According to r2SCAN+U, RbCr3O8 (rubidium chromium oxide) (space group C2/m, monoclinic) has an elastic constant (C11) of 50.3 GPa, an elastic constant (C12) of 25.1 GPa, an elastic constant (C13) of 8.0 GPa, an elastic constant (C22) of 132 GPa, an elastic constant (C23) of 26.9 GPa and an elastic constant (C33) of 45.4 GPa.
According to r2SCAN+rVV10, YGaS3 (yttrium gallium sulfide) (space group Ama2, orthorhombic) (remark: elastically unstable) has an elastic constant (C44) of -6.4 GPa, an elastic constant (C55) of 29.0 GPa and an elastic constant (C66) of 13.6 GPa.